First-principles data

1. MgMoCu2 (P4/mmm): PET-OMat-S (machine-learned potential) unit cell volume (Z = 1) 57.28 Å³
2. MgRu2Ge (Cmcm): r2SCAN unit cell volume 236.2 Å³, number of formula units Z 4
3. WIrO4 (Cmmm): PET-MAD-S 1.6 (machine-learned potential) unit cell volume 132.2 Å³, number of formula units Z 2, volume per atom 11.01 Å³
4. Ti6IrGa2 (P-62m): r2SCAN+rVV10 unit cell volume (9 atoms) 146.3 Å³
5. LaYCd2 (Fm-3m): r2SCAN unit cell volume (Z = 4) 455.1 Å³
6. magnesium tungstate (C2/m): r2SCAN unit cell volume 645.6 Å³, number of atoms in the cell 48, volume per atom 13.45 Å³
7. Ti2CuSi4 (Cmcm): r2SCAN unit cell volume 387.8 Å³, number of atoms in the cell 28
8. CaLaAuCu (Amm2): HSE06 unit cell volume (8 atoms) 209.0 Å³
9. rubidium stannate (Cmcm): r2SCAN unit cell volume (24 atoms) 459.6 Å³
10. Sn3CGe2 (I-4m2): MACE-MPA-0 (machine-learned potential) unit cell volume 291.4 Å³, number of atoms in the cell 12
11. SrCa5Te6 (C2/m): PBEsol unit cell volume (Z = 2) 767.0 Å³, volume per atom 31.96 Å³
12. Ga2Sc2BN5 (Imm2): HSE06 unit cell volume 224.9 Å³, number of formula units Z 2
13. Mg2Pd3Sn2 (R3m): HSE06 unit cell volume (hexagonal axes) 386.6 Å³, number of formula units Z 3
14. Zr3MoPd2Si3 (Amm2): PET-OMat-S (machine-learned potential) unit cell volume (18 atoms) 301.1 Å³, volume per atom 16.73 Å³
15. cubic germanium telluride: PBE unit cell volume 217.4 Å³, number of formula units Z 4
16. HfCoAl5 (P4/mmm): PBEsol unit cell volume (Z = 1) 109.7 Å³